When PbMn2F6 (P-31m) is calculated with DD-r2SCANH (remark: other calculations of this phase find no net moment), the net moment per formula unit is 10.00 μB.

We ran r2SCAN+D4 on BiCl3 (R-3) and found that its total spin moment per formula unit is 0.00 μB.